Calculated properties

1. V4Pd4AgAu3 (C2): WC total magnetic moment 0.00 μB per formula unit
2. sodium iron palladium oxide NaFePdO4 (P2/m): r2SCAN+U net moment 0.00 μB/formula unit
3. Zn3LiAsSe2 (Imm2): HSE06 hybrid DFT total spin moment per formula unit 0.00 μB
4. Sr5Si2N6 (C2/c): r2SCAN meta-GGA total magnetic moment per formula unit 0.00 μB
5. Mn2K3H2F5 (Immm): r2SCAN+rVV10 magnetic moment 0.00 μB per formula unit
6. IrP2 (Fdd2): r2SCAN meta-GGA total spin moment 0.00 μB per formula unit
7. V2Pt (Fm-3m): DFT (PBE) net magnetic moment 0.00 μB/formula unit
8. barium tantalum fluoride BaTaF7 (R3): DFT (PBE) net moment 0.00 μB/formula unit
9. CdBF4I (C2): vdW-DF-cx magnetic moment 0.00 μB per formula unit
10. intermetallic Ti3PbBi2 (P-6m2): r2SCAN meta-GGA net magnetic moment per formula unit 0.00 μB
11. lithium chromium oxide Li2CrO3 (Immm): HSE06 hybrid DFT net magnetic moment 2.00 μB/formula unit
12. LiGaTe2 (P3m1): r2SCAN+rVV10 net magnetic moment 0.00 μB/formula unit
13. double perovskite MoFePb2O6: HSE06 hybrid DFT (remark: doubtful) total spin moment per formula unit 4.0 μB
14. intermetallic ScZr3Cd4 (Im-3m): r2SCAN meta-GGA net magnetic moment 0.87 μB/formula unit
15. MnNiTi2O6 (R3): vdW-DF2 (remark: not the ground state) net magnetic moment per formula unit 6.99 μB
16. intermetallic FeCo3Pd (P21/m): HSE06 hybrid DFT (remark: another spin order may be lower) net magnetic moment 9.50 μB/formula unit
17. orthorhombic perovskite FeSmO3: r2SCAN meta-GGA (remark: 4f moments left out) net moment per formula unit 0.00 μB
18. Nb2O13Se4 (Pc): r2SCAN meta-GGA magnetic moment 0.00 μB/formula unit
19. intermetallic MnFe2Co (Imma): DFT (PBEsol) (remark: another spin order may be lower) total magnetic moment 7.94 μB/formula unit
20. B2 TlLa: DFT (PBE) total magnetic moment per formula unit 0.00 μB
21. KCoO2 (P4/nmm): r2SCAN+U net magnetic moment 0.00 μB per formula unit
22. Fe3Ge2 (R-3m): DFT (PBEsol) (remark: other calculations of this phase find no net moment) magnetic moment per formula unit 4.87 μB
23. Y8C3N (R-3m): DFT (PBEsol) (remark: the magnetic order is undecided) magnetic moment 1.41 μB per formula unit
24. sodium mercury tin fluoride Na3Hg6Sn4F23 (C2): r2SCAN meta-GGA net moment 0.00 μB/formula unit
25. La2MgO4 (Pbam): HSE06 hybrid DFT total magnetic moment per formula unit 0.00 μB
26. strontium cadmium tin oxide SrCdSn2O6 (R3): HSE06 hybrid DFT magnetic moment 0.00 μB/formula unit
27. intermetallic LuCu4Al8 (I4/mmm): r2SCAN meta-GGA net magnetic moment 0.00 μB/formula unit
28. lead copper oxide PbCu2O2 (C2/c): r2SCAN+rVV10 net magnetic moment 0.00 μB/formula unit
29. barium lutetium copper oxide Ba2LuCuO4 (P4/mmm): r2SCAN meta-GGA net moment 0.00 μB/formula unit
30. manganese vanadium chromium oxide Mn2V2CrO8 (Cmce): PBE+U (remark: another spin order may be lower) total magnetic moment 6.01 μB per formula unit
31. rubidium sodium tantalum sulfide Rb2NaTaS4 (C2): r2SCAN+rVV10 total spin moment 0.00 μB/formula unit
32. K4SO4Te (R3m): r2SCAN+rVV10 net magnetic moment per formula unit 0.00 μB